We ran r2SCAN meta-GGA on LiPtZnAl (space group F-43m) and found that its unit cell volume is 221.0 Å³ and its number of atoms in the cell is 16.
We ran r2SCAN meta-GGA on Gd$_{3}$Sc$_{3}$Pd$_{2}$Pt (space group P-62m) and found that its unit cell volume (Z = 1) is 208.6 Å³.